Simulation summary

According to DFT-LDA, B2 CoGa has a volume of the conventional unit cell (2 atoms) of 22.51 Å³.

According to DFT-LDA, In<sub>3</sub>AlAs<sub>3</sub>Sb in #25 has a conventional cell volume of 220.3 Å³, a number of atoms in the cell of 8 and a volume per atom of 27.54 Å³.